DFT results

* monoclinic barium bismuthate (C2/m), Ag atom occupying a Bi lattice site (site 1 of 2), 1 in 6: DFT (PBEsol) lattice constant a 10.51 Å, lattice constant b 6.065 Å, unit cell dimension c 6.105 Å, mean dopant–neighbour distance over the 6 closest atoms 2.224 Å, relative change in volume per atom -3.453 %
* Cd₄BeSe₃Te₂ (Imm2), at 3 GPa: HSE06 hybrid DFT lattice constant a 4.184 Å, lattice constant b 4.225 Å, unit cell dimension c 30.75 Å, ρ 5.809 g/cm^3, average nearest-neighbor distance 2.568 Å, min. Te–1NN distance 2.453 Å